DFT results

BrClLa4N2 (P-6m2) was studied in r2SCAN meta-GGA, where its N-site Vzz equals 0.22 ×10²¹ V/m², its asymmetry parameter of the electric field gradient at N equals 0.00, its modulus of the nitrogen nuclear quadrupole coupling e²Qq/h equals 0.109 MHz, its highest NQR transition frequency for N equals 0.082 MHz, its Br-site Vzz equals 9.05 ×10²¹ V/m² and its asymmetry parameter of the electric field gradient at Br equals 0.00.
Within r2SCAN+rVV10, BaBr6Zr (C2/m) is found to have a Ba-site Vzz of -8.56 ×10²¹ V/m², an asymmetry parameter of the electric field gradient at Ba of 0.29, a modulus of the barium nuclear quadrupole coupling e²Qq/h of 48.9 MHz, a highest NQR transition frequency for Ba of 24.8 MHz, a Zr-site Vzz of 0.36 ×10²¹ V/m² and an asymmetry parameter of the electric field gradient at Zr of 0.75.
Rh5V (Cmmm) was studied in r2SCAN meta-GGA, where its V-site Vzz equals 1.09 ×10²¹ V/m², its asymmetry parameter of the electric field gradient at V equals 0.67, its modulus of the vanadium nuclear quadrupole coupling e²Qq/h equals 1.37 MHz and its highest NQR transition frequency for V equals 0.279 MHz.
Within r2SCAN meta-GGA, Hf3SiC2 (P63/mmc) is found to have a Si-site Vzz of -7.94 ×10²¹ V/m², an asymmetry parameter of the electric field gradient at Si of 0.00, a C-site Vzz of 0.31 ×10²¹ V/m² and an asymmetry parameter of the electric field gradient at C of 0.00.
RbAgZrSe2S (P21/m) was studied in r2SCAN+rVV10, where its Rb-site Vzz equals 2.65 ×10²¹ V/m², its asymmetry parameter of the electric field gradient at Rb equals 0.88, its modulus of the rubidium nuclear quadrupole coupling e²Qq/h equals 8.55 MHz, its highest NQR transition frequency for Rb equals 4.80 MHz, its Ag-site Vzz equals -1.26 ×10²¹ V/m² and its asymmetry parameter of the electric field gradient at Ag equals 0.40.
Within r2SCAN meta-GGA, C3MoTi3 (Cmcm) is found to have a Mo-site Vzz of 9.18 ×10²¹ V/m², an asymmetry parameter of the electric field gradient at Mo of 0.97, a modulus of the molybdenum nuclear quadrupole coupling e²Qq/h of 4.88 MHz and a highest NQR transition frequency for Mo of 1.30 MHz.
Al2Eu3Ge4 (C2/m) was studied in r2SCAN meta-GGA, where its Al-site Vzz equals 1.56 ×10²¹ V/m², its asymmetry parameter of the electric field gradient at Al equals 0.59, its modulus of the aluminum nuclear quadrupole coupling e²Qq/h equals 5.55 MHz and its highest NQR transition frequency for Al equals 1.57 MHz.
Ge2PtSr (R-3m) was studied in r2SCAN meta-GGA, where its Sr-site Vzz equals 1.89 ×10²¹ V/m², its asymmetry parameter of the electric field gradient at Sr equals 0.00, its modulus of the strontium nuclear quadrupole coupling e²Qq/h equals 14.0 MHz, its highest NQR transition frequency for Sr equals 2.33 MHz and its asymmetry parameter of the electric field gradient at Ge equals 0.00.